Hf2ZrS2TeSe3 in Cm by r²SCAN+D3(BJ) → volume of the unit cell 463.9 Å³, number of formula units Z 2
HfWTe in P4/nmm by r²SCAN+rVV10 → volume of the unit cell 129.9 Å³, number of atoms in the cell 6
MgBeSbH in P3m1 by MACE-MPA-0 (machine-learned potential) → volume of the unit cell 62.67 Å³, number of atoms in the cell 4, volume per atom 15.67 Å³
MgNi(CN2)2 in Pnnm by r²SCAN+rVV10 → volume of the unit cell (16 atoms) 163.5 Å³
ScIn3C3 in P6_3/mmc by PET-OMat-S (machine-learned potential) → volume of the unit cell (Z = 2) 220.6 Å³
WS (tungsten monosulfide) in P-6m2 by DFT (r2SCAN) → volume of the unit cell 28.85 Å³, number of atoms in the cell 2, volume per atom 14.42 Å³
Al4PAs2Sb in I-4 by optB88-vdW → volume of the unit cell 396.1 Å³, number of formula units Z 2
SrPtAs in P6_3/mmc by DFT (PBEsol) → volume of the unit cell (6 atoms) 138.9 Å³, volume per atom 23.15 Å³
C8H8N4O2 in P-1 by r²SCAN+rVV10 → volume of the unit cell 381.9 Å³, number of formula units Z 2, volume per atom 8.680 Å³
TlBiHgTe3 in Cmcm by r²SCAN+rVV10 → volume of the unit cell 784.3 Å³, number of atoms in the cell 24
PtGaGe in F-43m by PET-OMat-S (machine-learned potential) → volume of the unit cell 220.2 Å³, number of atoms in the cell 12, volume per atom 18.35 Å³
CuNCO in P2_1/m by HSE06+D3 → volume of the unit cell (8 atoms) 116.2 Å³, volume per atom 14.52 Å³
GaInAsBi in Pmm2 by DFT (PBEsol) → volume of the unit cell (4 atoms) 119.3 Å³
δ-hafnium mononitride by SCAN → volume of the unit cell (8 atoms) 90.78 Å³
BaSb in P63/mmc by r²SCAN+D4 → volume of the unit cell (4 atoms) 174.4 Å³
TiAuZn in P4mm by r²SCAN+rVV10 → volume of the unit cell (Z = 2) 94.64 Å³, volume per atom 15.77 Å³
Ba3MnO5 in I4/mcm by DFT (r2SCAN) → volume of the unit cell (36 atoms) 622.1 Å³
Na3TaSe3S in R3m by r²SCAN+rVV10 → volume of the unit cell (hexagonal axes) 1028 Å³, number of atoms in the cell 24
IrNi in R-3m by DFT (r2SCAN) → volume of the unit cell (hexagonal axes, 6 atoms) 75.76 Å³
Sb (antimony) in Pm-3m by DFT (r2SCAN) → volume of the unit cell (1 atom) 29.40 Å³, volume per atom 29.40 Å³
IrAg in R-3m by DFT-LDA → volume of the unit cell (hexagonal axes) 89.12 Å³, number of formula units Z 3
LuRu2GeC in Cmcm by DFT (PBEsol) → volume of the unit cell 298.5 Å³, number of formula units Z 4
Ca3ScTi2O9 in P-3m1 by DFT (r2SCAN) → volume of the unit cell 181.6 Å³, number of formula units Z 1
KGaTe2 in I4/mcm by DFT (r2SCAN) → volume of the unit cell (Z = 4) 522.1 Å³